Calculated properties

## Si: the Si(001) surface with 1 C, 1 O and 2 H added, and 1 Si removed, structure 91c06b
PBEsol results
energy relative to the starting structure: 0.02 eV